monoclinic Ir$_{2}$Ca$_{2}$P in C2/c by r²SCAN => lightness (L*) 70, CIE 1976 a* coordinate 1, b* (CIELAB color) 1, CIE 1976 a,b chroma 1
BaSrAg2Te2F2 in P4mm by r²SCAN => Frohlich constant for electrons 1.31, electron-polaron binding energy E$_{b}$ 32 meV, electron polaron effective mass 0.35 m0, averaged LO-phonon energy E$_{LO}$ 24 meV
TiAuZn2 in F-43m, (110) surface, 4.4 Å film by BEEF-vdW => calculated band gap E$_{g}$ 0.00 eV
Na6HF5 in C2/m by r²SCAN => m$_{h}$* at 6° from [101] 7.5 m0, b-axis hole mass m$_{h}$,b 11 m0, m$_{h}$* at 6° from [10$\bar{1}$] 13 m0
Ba2AlWO6 in I4/mmm by r2SCAN+U => separation of the two highest valence bands in the VBM spin channel 1.85 eV
La2Zn6Ge3 in P-62m, (10-10) surface, 19.7 Å film by LDA => density of electronic states g(E) within roughly 0.2 eV on either side of the Fermi level 0.271 states/eV per atom
Cu2As2Se5 in C2/m by r2SCAN+rVV10 => K$_{0}$ 32 GPa
monoclinic Cu$_{11}$Co in C2/m by SevenNet-0 (machine-learned potential) => volume 11.8 A^3/atom
AgMoF6 in P-1 by r2SCAN+U => Curie-Weiss temperature θ$_{CW}$ -0.26 K
monoclinic Ga$_{2}$In$_{3}$P$_{2}$Sb$_{3}$ in C2, Zn substitutional on Ga ($\mathrm{Zn_{Ga}}$), 1 in every 6 substituted by optPBE-vdW (remark: doubtful: it includes the strain energy of another functional's geometry) => substitution energy 0.52 eV
Hf2Ni on AlN(0001) by r²SCAN => interfacial energy γ 1.31 J/m2
VPt in P21/m by HSE06 => lowest ω$_{opt}$(Γ) (< 0 if imaginary) -44.33 cm-1